First-principles data

Ba6ZrSe8 (Fm-3m, #225) was studied in optB88-vdW, where its energy of formation equals -2.00 eV/atom.

Ba3ZrRuO7 (I4mm, #107) was studied in DFT-r2SCAN, where its shear modulus equals 66.2 GPa, its Young's modulus equals 169 GPa, its Poisson ratio equals 0.27, its density equals 6.50 g/cm³, its hydrostatic bulk modulus equals 125 GPa and its universal anisotropy index equals 0.24.

K3Nd(C2O4)3·3H2O (P-1, #2) was studied in r2SCAN+rVV10, where its electrons per atom (filled shells, C 2p) equals 1.9, its band centre from the valence band top (filled shells, C 2p) equals -6.22 eV, its electrons per atom (filled shells, O 2p) equals 4.8 and its band centre from the valence band top (filled shells, O 2p) equals -3.16 eV.

C13H22O2 (P21, #4) was studied in r2SCAN+rVV10, where its energy of formation equals -0.22 eV/atom.

Within DFT-r2SCAN, Ga4AlAsBi4 (R3m, #160) (fixed Ga4AlAsSb4 cell) is found to have a mean distance to the nearest neighbour of 2.589 Å and a mean distance from the Bi site to its 4 nearest neighbours of 2.651 Å.

Within r2SCAN+U+rVV10, CoSn2O2F3 (P21/c) is found to have a density of 5.48 g/cm³ and an energy above competing phases of 41 meV/atom.

hcp Xe (P63/mmc) was studied in r2SCAN+rVV10, where its bulk modulus equals 4 GPa. In the lab, Xe (fcc, Fm-3m) shows a bulk modulus of 3.6 GPa.

Within r2SCAN+rVV10, potassium hexabromohafnate (K2HfBr6) (P21/c, #14) is found to have a quadrupole coupling size (Hf) of 165 MHz and a highest NQR line (Hf) of 33.8 MHz.

W incorporated on the Ti sublattice (next to 4 Ru and 4 Ti) in Ti3Ru (Fm-3m, #225) (site fraction 1/24) was studied in DFT-PBEsol (remark: doubtful: the cells may be in different spin or electronic states, so their differences needn't come from the stated change), where its density of states within about 0.4 eV of the Fermi level equals 1.450 states/eV per atom, its net spin moment of the cell equals 2.012 μB and its largest spin moment on one atom equals 0.629 μB.

Within DFT-r2SCAN, Ti4C2O (C2/m) (remark: metallic, and in good metals electrons carry most of the heat) is found to have a bulk over shear modulus of 1.60, a longitudinal sound speed of 8.53 km/s, a transverse sound speed of 4.98 km/s, a mean sound speed of 5.52 km/s, a Debye temperature of 732 K and a minimum lattice thermal conductivity of 2.0 W/(m K).

KNb0.5Ta0.5O3/Bi0.5La0.5GaO3 on Bi0.5La0.5GaO3(001) was studied in a dielectric-dependent hybrid+SOC (remark: this method failed a lab check: barrier for electrons), where its electron barrier from the first layer into the second equals 1.458 eV.

Ag3Zn3Al (P63/m, #176) was studied in DFT-r2SCAN, where its elastic constant (C11) equals 146 GPa, its elastic constant (C12) equals 81.7 GPa, its elastic constant (C13) equals 83.4 GPa, its elastic constant (C33) equals 163 GPa and its elastic constant (C44) equals 39.4 GPa.